Computed values

Cu3NbTeSe3 [R3m] / r²SCAN / mean energy of the longitudinal polar phonons 28 meV
ZnO [P3m1] / r²SCAN / mean energy of the longitudinal polar phonons 69 meV
InGa7N8 [Cm] / r²SCAN / mean energy of the longitudinal polar phonons 88 meV
AgZnGaSe3 [Cm] / r2SCAN+rVV10 and r2SCAN / mean energy of the longitudinal polar phonons 29 meV